PET-OMat-S (machine-learned potential) gives Ta4C3P in R-3m (constrained to the Zr4C3P lattice) an elastic constant C44 of 55.19 GPa, a Hill-averaged Poisson ratio of 0.280, an aggregate compressional wave velocity V_P of 4.576 km s⁻¹, a polycrystalline shear wave velocity of 2.529 km s⁻¹ and a Θ_D (elastic) of 345.2 K.
r2SCAN gives Zr2TaFe8Al in R3m a computed band gap with SOC of 0.00 eV.